Simulation summary

TiPtGe2 (Pmc21) was studied in r2SCAN, where its unit-cell volume equals 133.6 Å³, its number of formula units Z equals 2 and its volume per atom equals 16.70 Å³.